Calculated properties

SrBi$_2$Ta$_2$O$_9$ (Aea2, orthorhombic), missing Bi atom (v$_{Bi}$) / r2SCAN with HSE06 band edges (remark: By its imaginary polar vibration the perfect crystal would distort at 0 K, and these numbers are for the undistorted form) / zero-phonon transition energy for hole capture by the q = 0 defect 1.93 eV / classical energy barrier for hole capture by multiphonon emission at charge 0 0.11 eV
MnBe$_2$ (P6$_3$/mmc, hexagonal), (10-10)-oriented surface / r2SCAN meta-GGA / surface formation energy 2.71 J m⁻²
InTe (R3m, rhombohedral), negative charge carriers (e⁻) / HSE06 + SOC / maximum PF/τ at 300 K 8.9 ×10¹⁰ W/(m K² s) / maximum PF/τ at 600 K 25 ×10¹⁰ W/(m K² s) / maximum PF/τ at 900 K 49 ×10¹⁰ W/(m K² s)
stannite-type Cu$_2$CdGeTe$_4$, Ge-on-Cu antisite (Ge$_{Cu}$) / r2SCAN+rVV10 with HSE06 band edges (remark: further charges may be stable) / donor level (1+/0) above E$_v$ 0.67 eV / donor level (1+/0) below E$_c$ 0.02 eV